{"compound": "BaSrSi4", "space_group": "P2/m", "method": "DFT-PBEsol", "volume of the unit cell [Å³]": 142.8, "number of formula units Z": 1}
{"compound": "oP10-chromium tetraboride", "method": "PET-OMAD-S (machine-learned potential)", "conventional cell volume (Z = 2) [Å³]": 72.15}
{"compound": "LaBiO4", "space_group": "C2/c", "method": "r²SCAN+D4", "unit-cell volume (24 atoms) [Å³]": 353.5}
{"compound": "Ca3Mg4Rh4", "space_group": "Immm", "method": "DFT-r2SCAN", "conventional cell volume [Å³]": 449.2, "number of formula units Z": 2, "volume per atom [Å³]": 20.42}
{"compound": "MgZrGa2", "space_group": "P4/mmm", "method": "DFT-r2SCAN", "conventional cell volume (4 atoms) [Å³]": 71.30}
{"compound": "ZrNbP2", "space_group": "R3m", "method": "DFT-PBEsol", "cell volume V (hexagonal axes) [Å³]": 202.5, "number of formula units Z": 3}
{"compound": "Ba2NiOsO6", "space_group": "P-3m1", "method": "r²SCAN+U", "cell volume V [Å³]": 402.3, "number of atoms in the cell": 30}
{"compound": "BaRh2SiS6", "space_group": "P-1", "method": "DFT-r2SCAN", "volume of the unit cell (Z = 2) [Å³]": 447.2, "volume per atom [Å³]": 22.36}